Calculated properties

Calculations on the tetragonal Ga2AsP(001) [zincblende (100)]/cubic GaP(100) interface, fit 2 with r²SCAN+rVV10 yield a minimum distance across the interface of 2.35 Å and an interfacial dipole step Δ_dip of -0.18 eV.